First-principles data

MgIn2Te4 (P-42m) / PET-MAD-S 1.6 (machine-learned potential) / shear modulus (Hill average): 14.53 GPa / Young's modulus (Hill average): 37.02 GPa / elastic constant C11: 40.82 GPa / elastic constant C12: 25.06 GPa / elastic constant C13: 19.96 GPa / elastic constant C33: 36.05 GPa
Sn2(BF4)F3 (Pnma) / a fit to the RPA's screening (on r2SCAN's bands) / inverse range of the screening: 1.27 Å⁻¹
amorphous germanium-arsenic-selenium (14 at.% Ge, 10 at.% As and 76 at.% Se) / a learned potential / density: 4.063 g/cm³ / number density: 31.499 atoms/nm³ / mean coordination: 2.382
SnSbSe (R-3m) / r2SCAN+rVV10 / shear modulus: 17.2 GPa / Young's modulus: 43.3 GPa / Poisson ratio: 0.26 / density: 5.93 g/cm³ / hydrostatic bulk modulus: 25.9 GPa / universal anisotropy index: 1.4
Ba2ZnO3 (Immm) / r2SCAN+D3(BJ) / lowest optical phonon at the zone centre (negative if imaginary): -206.1 cm⁻¹ / mean electronic relative permittivity: 4.513 / long-wavelength refractive index (mean over directions): 2.124
Al3O3N (Pnma) / r2SCAN meta-GGA / static dielectric constant: 9.8
Hf3Rh2PdAl3 (P-62m) / r2SCAN meta-GGA / lattice constant a: 7.137 Å / lattice constant c: 3.464 Å / density: 10.09 g/cm³ / mean distance to the nearest neighbour: 2.646 Å / shortest distance between two atoms: 2.536 Å
BaSrGa4O8 (Imm2), temperature: 300 K / r2SCAN meta-GGA / cubic forces at classical thermal displacements percent of harmonic: 18 / four phonon percent of heat carrying phonons scattering: 13 / tunnelling percent of conductivity: 15
CoAl3 (Pnma) / r2SCAN meta-GGA / elastic constant (C44): 69.9 GPa / elastic constant (C55): 68.5 GPa / elastic constant (C66): 78.9 GPa
amorphous Ge-Hf-Ta-Si-O (cation ratio Ge:Hf:Ta:Si = 36:27:26:11) / r2SCAN meta-GGA (remark: a learned potential made the glass) / static dielectric constant: 11.025
Lu2AlNbO7 (Cm), +1.6% biaxial strain parallel to (001), zero out-of-plane strain / r2SCAN meta-GGA / energy relative to the unstrained cell: 6.230 meV/atom / mean in-plane stress, positive in tension: 4.875 GPa
ScTi2Ni3 (P4/mmm) / r2SCAN meta-GGA / density of states within about 0.4 eV of the Fermi level: 0.938 states/eV per atom
BaMgPt2Ga2 (P-3m1) / r2SCAN meta-GGA (remark: metallic, and in good metals electrons carry most of the heat) / bulk over shear modulus: 2.55 / longitudinal sound speed: 3.67 km/s / transverse sound speed: 1.86 km/s / mean sound speed: 2.09 km/s / Debye temperature: 224 K / minimum lattice thermal conductivity: 0.53 W/(m K)
P-43m Cu3VSe4(100) on P4/nmm NdSF(001) / r2SCAN+rVV10 / shortest distance across: 2.33 Å
FeIr3 (Pmmm) / r2SCAN meta-GGA / elastic constant (C44): 180 GPa / elastic constant (C55): 97.7 GPa / elastic constant (C66): 220 GPa
Ru2Al3 (I4/mmm), biaxially strained by -3% in the (110) plane / HSE06 hybrid DFT / volume: 12.8 Å³ per atom
Pb9(ClO4)2F16 (R-3) / r2SCAN+rVV10 / hole mass (in the ab plane): 16 m_e
Ba2TeCl2 (P-3m1) / DFT (PBEsol) / bulk modulus: 33 GPa
chromium antimonate (Cmmm) / r2SCAN+U / vibrational free energy (50 K): 79 meV/atom / vibrational free energy (100 K): 78 meV/atom / vibrational free energy (200 K): 72 meV/atom / vibrational free energy (298 K): 60 meV/atom / vibrational free energy (600 K): -11 meV/atom / vibrational free energy (1000 K): -159 meV/atom
Cr4Se3S3 (R3) / r2SCAN shifted to the HSE06 gap / calculated onset above band gap: 0.00 eV / onset of direct absorption at 10 per μm: 1.47 eV / direct absorption at 589 nm: 22 per μm / efficiency of an ideal solar cell 0.5 μm thick by direct absorption: 32.7 %
amorphous silver-arsenic-sulfur (17 at.% Ag, 33 at.% As and 50 at.% S) / r2SCAN with HSE06's shift (remark: a learned potential made the glass) / refractive index at 1550 nm: 2.896
RhPt3Zn4 (P4/mmm) / HSE06 hybrid DFT / density of states within about 0.2 eV of the Fermi level: 0.135 states/eV per atom
cubic PbTiO3(100) covered by hexagonal WSe2(0001) / r2SCAN+rVV10 / work of separation: 0.49 J/m² / shortest distance across: 3.00 Å / interface dipole: -0.32 eV
Ta3Mo2Pd (P4/mmm) / r2SCAN meta-GGA / states at Fermi level with spin-orbit coupling: 0.68 per eV per atom